Calculated properties

Compound	Symmetry	Functional	Cell volume (16 atoms) [Å³]
orthorhombic Ag2TeS	Cmc21, #36	DFT-PBEsol	377.5